r2SCAN predicts that YNi3B2 (P6/mmm, #191) has a width of the energy range where the principal components of Re ε differ in sign of 0.00 eV and a ⟨ε_2^inter⟩ (800–2500 nm) of 27. r2SCAN predicts that La3Mg2Ag (P4/mmm, #123) has a density of states at the Fermi level of 0.79 per eV per atom. r2SCAN predicts that ScZr2Co (Pnma, #62) has a density of states at the Fermi level of 0.88 per eV per atom. r2SCAN+rVV10 predicts that SiP (R3m) has a K/μ of 1.35, a longitudinal speed of sound of 5.93 km s⁻¹, a S-wave velocity V_S of 3.62 km s⁻¹, a Debye sound velocity v_D of 4.00 km s⁻¹, a Θ_D of 435 K and a minimum lattice thermal conductivity of 0.98 W m⁻¹ K⁻¹. PBEsol gives Heusler MnFe2Si a DOS within ~0.4 eV of E_F of 0.819 states/eV per atom, an electron spin polarization in an energy window around E_F of 84.17 % and a maximum atom-resolved spin moment of 2.427 Bohr magnetons. SevenNet-l3i5 (machine-learned potential) gives ScTi2FeO6 (R3, #146) an elastic stiffness coefficient c44 of 23.59 GPa, a ν_H of 0.400, a polycrystalline longitudinal sound velocity of 7.040 km s⁻¹, a shear sound speed (polycrystalline) of 2.873 km s⁻¹ and a Debye temperature from elastic wave velocities of 434.8 K. r2SCAN+rVV10 predicts that CsAuBr4 (P21/c, #14) has a formation energy from the elements of -0.9 eV per atom. r2SCAN gives Ga27As26N (F-43m) a 11 component of the elastic stiffness tensor in Voigt notation of 119 GPa, a 12 component of the elastic stiffness tensor in Voigt notation of 51.5 GPa and a 44 component of the elastic stiffness tensor in Voigt notation of 61.2 GPa. HSE06 predicts that SrPb4Se5 (P4/mmm, #123) has a calculated minimum direct energy gap of 0.96 eV. r2SCAN gives CoSbS (Pbca, #61) a lattice vibrational free energy at 50 K of 43 meV/atom, a lattice vibrational free energy at 100 K of 41 meV/atom, a lattice vibrational free energy at 200 K of 28 meV/atom, a lattice vibrational free energy at 298 K of 6 meV/atom, a lattice vibrational free energy at 600 K of -103 meV/atom and a lattice vibrational free energy at 1000 K of -306 meV/atom. r2SCAN predicts that CoNi2 (C2/c, #15) has an electric field gradient (EFG) V_zz at cobalt nuclei of 2.77 ×10²¹ V/m², an EFG asymmetry (Co) of 0.01, a Co quadrupolar coupling constant C_Q (absolute value) of 28.1 MHz and a highest nuclear quadrupole resonance frequency of cobalt of 6.03 MHz. r2SCAN gives Sr2AuZn (Amm2, #38) (remark: metallic, and in good metals electrons carry most of the heat) an electronic thermal conductivity LσT at 300 K (Wiedemann–Franz) of 28 W m⁻¹ K⁻¹, a K/μ of 2.47, a longitudinal speed of sound of 2.92 km s⁻¹, a S-wave velocity V_S of 1.50 km s⁻¹, a Debye sound velocity v_D of 1.68 km s⁻¹, a Θ_D of 160 K and a minimum lattice thermal conductivity of 0.34 W m⁻¹ K⁻¹.